Formula & Space group & Method & Result \\
\hline
triclinic NiV$_2$O$_6$ & - & r²SCAN+U+rVV10 & unit cell volume 288.9 Å³; number of atoms in the cell 27; volume per atom 10.70 Å³ \\
zinc-blende ZnSe & F-43m & Stillinger-Weber (force field) & volume of the unit cell 182.2 Å³; number of atoms in the cell 8 \\
Ta$_3$Ge & Pm$\bar{3}$m & DFT (r2SCAN) & unit-cell volume (Z = 1) 68.60 Å³ \\
Hf2CoAl3 & P63/mmc & DFT (PBE) & volume of the conventional unit cell 195.0 Å³; number of formula units Z 2 \\
VWMoPd & I4mm & hybrid DFT (HSE06) & unit cell volume 473.7 Å³; number of atoms in the cell 32 \\
chalcopyrite BeSiP$_2$ & - & r²SCAN+rVV10 & unit-cell volume (Z = 4) 265.6 Å³ \\
FePCl & Pmn2$_1$ & DFT (PBE) & volume of the conventional unit cell (Z = 2) 92.95 Å³; volume per atom 15.49 Å³ \\
Nb$_2$WCoB$_3$ & Cmcm & DFT (r2SCAN) & cell volume V (28 atoms) 302.4 Å³ \\